Calculated properties

Crystal & Space group & Case & Functional & Remark & Result \\
\hline
AlxGa1−xN (x = 0.5)/AlxGa1−xN (x = 0.3125) heterojunction, (0001) orientation, at the in-plane lattice constant of Al0.5Ga0.5N & - & - & HSE06 + SOC & this method failed a lab check: barrier for holes & band offset VBM(Al0.5Ga0.5N) − VBM(Al0.3125Ga0.6875N) -0.163 eV \\
Tm3Au3Sb4 & I-43d & - & r2SCAN meta-GGA & signs depend on the cell's orientation & e14 component of the piezoelectric stress tensor -1.05 C/m2 \\
BaAgGaF6 & P312 & n-type carriers & HSE06 + SOC & - & peak τ-scaled power factor σS²/τ at 300 K 3.2 ×10¹⁰ W/(m K² s); peak τ-scaled power factor σS²/τ at 600 K 8.8 ×10¹⁰ W/(m K² s); peak τ-scaled power factor σS²/τ at 900 K 16 ×10¹⁰ W/(m K² s) \\
Mg5Ag4In & P4/mmm & - & r2SCAN meta-GGA & - & ρλ along the worst axis 14.0 ×10⁻¹⁶ Ω m² \\
P-6m2 GaSe(0001) on I4/mmm Bi2O2Se(101) & - & - & r²SCAN+rVV10 & - & work of separation 0.266 J/m^2; minimum interfacial distance 3.37 angstrom; interfacial dipole -0.00366 eV \\
Pnma YAlO3(100) on Pnma Ca2Si(011) & - & - & r²SCAN+rVV10 & - & work of separation 1.42 J/m^2; minimum interfacial distance 2.18 angstrom; interfacial dipole 0.13 eV \\
LuSbO4 & I41/a & - & GGA-PBEsol & - & E_f -2.4 eV per atom \\
MgZn2WN4 & I-42m & hole transport & r²SCAN + SOC & - & peak τ-scaled power factor σS²/τ at 300 K 20 ×10¹⁰ W/(m K² s); peak τ-scaled power factor σS²/τ at 600 K 52 ×10¹⁰ W/(m K² s); peak τ-scaled power factor σS²/τ at 900 K 74 ×10¹⁰ W/(m K² s) \\
dihafnium silicide & I4/mcm & - & DFT-LDA & - & electronic DOS in a window of about ±0.4 eV centered on the Fermi energy 0.484 states/eV per atom \\
Zr2Pd2InBi & I-42d & - & r2SCAN meta-GGA & - & phonon free energy at 50 K 26 meV atom⁻¹; phonon free energy at 100 K 21 meV atom⁻¹; phonon free energy at 200 K 0.0 meV atom⁻¹; phonon free energy at 298 K -33 meV atom⁻¹; phonon free energy at 600 K -178 meV atom⁻¹; phonon free energy at 1000 K -429 meV atom⁻¹ \\
Sr2PdBi2 & C2/m & - & r²SCAN+rVV10 & - & position of the reflectivity dip 660 nm; reflectance at the dip 35 % \\
MgGa2Se2S2 & R-3m & Mg on Ga's site & r²SCAN+rVV10 with HSE06 band edges & - & transition level ε(+1/0) measured from the VBM 0.53 eV; transition level ε(+1/0) measured down from the CBM 1.85 eV; transition level ε(0/−1) measured from the VBM 0.62 eV; transition level ε(0/−1) measured down from the CBM 1.76 eV \\
bcc K (110) on AlB2-type ThNi2 (10-10) & - & - & r²SCAN+rVV10 & - & minimum interfacial distance 3.26 angstrom; Φ(K) − Φ(ThNi2) -2.32 eV \\
HfTiZr2Se2Te6 & P1 & - & r²SCAN+D3(BJ)-ATM & doubtful: it includes the strain energy of another functional's geometry & E_f -1.1 eV per atom \\
YZnPO & R-3m & - & HSE06 hybrid DFT & - & ε_inf 7.16; refractive index (RI) 2.68; linear birefringence 0.144; electronic zero-frequency reflectivity R(0) 0.208; αel 10.5 Å³ per formula unit \\
YWN3 & Pmc21 & - & r2SCAN meta-GGA & signs depend on the cell's orientation & e15 component of the piezoelectric stress tensor 1.15 C/m2; e24 component of the piezoelectric stress tensor 0.67 C/m2; e31 component of the piezoelectric stress tensor 0.64 C/m2; e32 component of the piezoelectric stress tensor 0.13 C/m2; e33 component of the piezoelectric stress tensor 3.41 C/m2 \\